Calculated properties

| compound | symmetry | functional | result |
|---|---|---|---|
| Zn2Si | Fm-3m, #225 | vdW-DF2 | unit-cell volume (Z = 4) 231.7 Å³ |
| Mg2NbO3(BO3) | R3, #146 | r2SCANh | cell volume (hexagonal axes) 301.8 Å³; number of atoms in the cell 30 |
| K2PdS2 | Cmc21, #36 | DFT (r2SCAN) | unit-cell volume (Z = 4) 498.1 Å³ |
| YLu2Au3 | P4/mmm, #123 | DFT (PBEsol) | cell volume V 129.1 Å³; number of atoms in the cell 6 |
| TaV2Pt | Ama2, #40 | DFT (r2SCAN) | conventional cell volume (Z = 4) 239.8 Å³ |
| Sc3Ir2Ag3 | P-62m, #189 | DFT (PBEsol) | unit cell volume 142.7 Å³; number of atoms in the cell 8; volume per atom 17.84 Å³ |
| TlBi2 | P6/mmm, #191 | DFT (r2SCAN) | volume of the unit cell (3 atoms) 96.56 Å³ |
| Mo4IrCoSi2 | P-4m2, #115 | DFT-LDA | cell volume V 107.4 Å³; number of atoms in the cell 8; volume per atom 13.42 Å³ |